Simulation summary

- RhAsO4 in Cmmm: DFT-r2SCAN plasma energy 1.10 eV, Fermi velocity vF (rms) 2.47 ×10⁵ m/s, λ × ρ0 116 ×10⁻¹⁶ Ω m², minimum unscreened plasma frequency 0.95 eV, maximum plasma energy ħω_p 1.22 eV, figure of merit ρλ along the optimal transport axis 98.8 ×10⁻¹⁶ Ω m²
- AuGeTe2 in Pmm2: r2SCAN+rVV10 plasma energy 6.10 eV, Fermi velocity vF (rms) 10.4 ×10⁵ m/s, λ × ρ0 14.2 ×10⁻¹⁶ Ω m², minimum unscreened plasma frequency 5.78 eV, maximum plasma energy ħω_p 6.62 eV, figure of merit ρλ along the optimal transport axis 12.1 ×10⁻¹⁶ Ω m²
- Tm3Ru in Pnma: DFT-r2SCAN plasma energy 1.89 eV, Fermi velocity vF (rms) 2.56 ×10⁵ m/s, λ × ρ0 37.6 ×10⁻¹⁶ Ω m², minimum unscreened plasma frequency 1.69 eV, maximum plasma energy ħω_p 2.14 eV, figure of merit ρλ along the optimal transport axis 30.6 ×10⁻¹⁶ Ω m²
- V3Mn2Al in P4mm: DFT-r2SCAN plasma energy 3.31 eV, Fermi velocity vF (rms) 2.97 ×10⁵ m/s, λ × ρ0 14.7 ×10⁻¹⁶ Ω m², minimum unscreened plasma frequency 1.79 eV, maximum plasma energy ħω_p 3.85 eV, figure of merit ρλ along the optimal transport axis 10.7 ×10⁻¹⁶ Ω m²
- Ti12In3Ga in P4/mmm: DFT-r2SCAN plasma energy 2.80 eV, Fermi velocity vF (rms) 3.04 ×10⁵ m/s, λ × ρ0 20.4 ×10⁻¹⁶ Ω m², minimum unscreened plasma frequency 2.48 eV, maximum plasma energy ħω_p 2.95 eV, figure of merit ρλ along the optimal transport axis 18.1 ×10⁻¹⁶ Ω m²
- Ba6Au3P in P2_1/c: DFT-r2SCAN plasma energy 1.19 eV, Fermi velocity vF (rms) 1.94 ×10⁵ m/s, λ × ρ0 75.3 ×10⁻¹⁶ Ω m², minimum unscreened plasma frequency 1.06 eV, maximum plasma energy ħω_p 1.32 eV, figure of merit ρλ along the optimal transport axis 62.4 ×10⁻¹⁶ Ω m²
- TiTa3W4 in Immm: DFT-r2SCAN plasma energy 5.97 eV, Fermi velocity vF (rms) 4.96 ×10⁵ m/s, λ × ρ0 7.38 ×10⁻¹⁶ Ω m², minimum unscreened plasma frequency 4.76 eV, maximum plasma energy ħω_p 6.64 eV, figure of merit ρλ along the optimal transport axis 6.09 ×10⁻¹⁶ Ω m²
- ZrMn6Ge6 in P6/mmm: DFT-r2SCAN plasma energy 1.57 eV, Fermi velocity vF (rms) 2.34 ×10⁵ m/s, λ × ρ0 50.3 ×10⁻¹⁶ Ω m², minimum unscreened plasma frequency 1.36 eV, maximum plasma energy ħω_p 1.94 eV, figure of merit ρλ along the optimal transport axis 34.5 ×10⁻¹⁶ Ω m²
- La2Ni2Si in Immm: DFT-r2SCAN plasma energy 2.90 eV, Fermi velocity vF (rms) 3.20 ×10⁵ m/s, λ × ρ0 19.7 ×10⁻¹⁶ Ω m², minimum unscreened plasma frequency 2.41 eV, maximum plasma energy ħω_p 3.55 eV, figure of merit ρλ along the optimal transport axis 13.6 ×10⁻¹⁶ Ω m²
- YCd2 in P6/mmm: DFT-r2SCAN plasma energy 5.15 eV, Fermi velocity vF (rms) 6.35 ×10⁵ m/s, λ × ρ0 12.6 ×10⁻¹⁶ Ω m², minimum unscreened plasma frequency 4.56 eV, maximum plasma energy ħω_p 6.16 eV, figure of merit ρλ along the optimal transport axis 8.70 ×10⁻¹⁶ Ω m²
- Mg2PdSn in P63/mmc: DFT-r2SCAN plasma energy 4.71 eV, Fermi velocity vF (rms) 8.73 ×10⁵ m/s, λ × ρ0 21.0 ×10⁻¹⁶ Ω m², minimum unscreened plasma frequency 2.64 eV, maximum plasma energy ħω_p 5.45 eV, figure of merit ρλ along the optimal transport axis 16.0 ×10⁻¹⁶ Ω m²
- LaMn4S8 in R-3m: DFT-r2SCAN plasma energy 1.89 eV, Fermi velocity vF (rms) 2.40 ×10⁵ m/s, λ × ρ0 35.3 ×10⁻¹⁶ Ω m², minimum unscreened plasma frequency 1.10 eV, maximum plasma energy ħω_p 2.18 eV, figure of merit ρλ along the optimal transport axis 27.2 ×10⁻¹⁶ Ω m²